First-principles data

When WSeS (tungsten sulfoselenide) in R3m is calculated with r2SCAN+rVV10, the wavenumber of the lowest optical phonon at the Γ point is 22 cm-1 and the max. Gamma-point phonon frequency (incl. LO/TO splitting) is 426 cm-1.
When cinnabar (mercury sulfide) is calculated with r2SCAN+rVV10, the wavenumber of the lowest optical phonon at the Γ point is 37 cm-1 and the max. Gamma-point phonon frequency (incl. LO/TO splitting) is 358 cm-1.
We ran r2SCAN+rVV10 on chalcopyrite silver gallium sulfide and found that its wavenumber of the lowest optical phonon at the Γ point is 30 cm-1 and its max. Gamma-point phonon frequency (incl. LO/TO splitting) is 395 cm-1.
We ran r2SCAN+rVV10 on Mg(ClO2)2 (magnesium chlorite) in C2/c and found that its wavenumber of the lowest optical phonon at the Γ point is 69 cm-1 and its max. Gamma-point phonon frequency (incl. LO/TO splitting) is 1005 cm-1.
When PbBrCl3 in P-1 is calculated with r2SCAN+rVV10, the wavenumber of the lowest optical phonon at the Γ point is 20 cm-1 and the max. Gamma-point phonon frequency (incl. LO/TO splitting) is 318 cm-1.
We ran r2SCAN+rVV10 on Ba2As in I4/mmm and found that its wavenumber of the lowest optical phonon at the Γ point is -28 cm-1 and its highest Γ-point phonon frequency without LO–TO splitting is 143 cm-1.
When NaCu2NbS4 in P-42m is calculated with r2SCAN+rVV10, the wavenumber of the lowest optical phonon at the Γ point is 73 cm-1 and the max. Gamma-point phonon frequency (incl. LO/TO splitting) is 446 cm-1.
When cubic potassium hexafluorosilicate in Fm-3m is calculated with r2SCAN+rVV10, the wavenumber of the lowest optical phonon at the Γ point is 85 cm-1 and the max. Gamma-point phonon frequency (incl. LO/TO splitting) is 810 cm-1.